First-principles data

Formula & Space group & Theory & Unit cell volume [Å³] & Number of atoms in the cell & Volume per atom [Å³] \\
\hline
Ni2GaOF5 & Pca2_1 & r2SCAN+U & 385.6 & 36 & 10.71 \\
Cu2MgSiSeS3 & Cm & r2SCAN+rVV10 & 305.8 & 16 & 19.11 \\